Calculated properties

Formula; Symmetry; Method; Remark; K/G; Longitudinal sound velocity [km/s]; Shear-wave speed cs [km/s]; Debye-averaged speed of sound [km/s]; θD [K]; Minimum lattice thermal conductivity [W/(m·K)]
PtS; P42/m; DFT (r2SCAN); -; 2.85; 4.61; 2.25; 2.53; 292; 0.76
La-Mg-Pd compound LaMgPd2; Pmmn; DFT (r2SCAN); metallic, and in good metals electrons carry most of the heat; 3.73; 3.65; 1.62; 1.83; 195; 0.49
BaSrCaSeO6; F-43m; DFT (r2SCAN); -; 1.80; 6.35; 3.59; 3.99; 501; 1.3
Sr-Pd-Au-Sn compound Sr2Pd4AuSn3; P-4m2; DFT (r2SCAN); metallic, and in good metals electrons carry most of the heat; 6.62; 3.45; 1.22; 1.39; 146; 0.41
Li2BeSiS4; I-4; DFT (r2SCAN); -; 1.90; 6.64; 3.70; 4.12; 469; 1.1
Mn-Co-Zn compound MnCo2Zn2; R-3m; DFT (r2SCAN); metallic, and in good metals electrons carry most of the heat; 2.17; 5.16; 2.76; 3.08; 398; 1.1
ScGaTe2 (scandium gallium telluride); R-3m; r2SCAN+rVV10; metallic, and in good metals electrons carry most of the heat; 1.28; 3.75; 2.32; 2.56; 252; 0.51
Ca2MgWO6; C2/m; DFT (r2SCAN); -; 1.80; 6.87; 3.88; 4.31; 567; 1.6